When tetragonal Sr$_5$Bi$_3$O in I4/mcm, No. 140 is calculated with r2SCAN+rVV10, the unit-cell volume (36 atoms) is 1191 Å³ and the volume per atom is 33.07 Å³.